Computed values

formula	symmetry	method	remark	result
Zn2Cs2AsP	#187	r2SCAN0	-	strong optical absorption onset E_onset at 10 μm⁻¹ 2.693 eV; reflectance R at λ = 589 nm 23.44 %; index of refraction n for 589 nm light 2.875; imaginary part of the refractive index at 589 nm 0.070; index of refraction n for 193 nm light 1.878; imaginary part of the refractive index at 193 nm 1.847
rock salt BiSm	-	r2SCAN+SOC	The undoped crystal's own electrons and holes change the coefficient by 10 μV/K or more up to 10²¹ per cm³ at 300 K, up to 10²¹ at 600 K and up to 10²¹ at 900 K, and the second set's often at heavier doping and lower temperature too. Those values, of which some even have their sign reversed, hang on the overlap, and on giving electrons and holes the same relaxation time. r2SCAN can close a real gap. In the DFT code and without spin-orbit coupling, HSE06 gives these bands no gap	intrinsic thermopower at 300 K with a scattering rate proportional to the density of states -2 uV/K; intrinsic thermopower at 600 K with a scattering rate proportional to the density of states -2 uV/K; intrinsic thermopower at 900 K with a scattering rate proportional to the density of states -1 uV/K
Sn2Ge3Si3	Cmm2	PBEsol	-	transverse acoustic velocity v_T in polycrystalline form 3.028 km s⁻¹; Debye temperature from elastic constants 344.9 K
CoNb	#51	PBEsol+SOC	-	calculated band gap 0.0 eV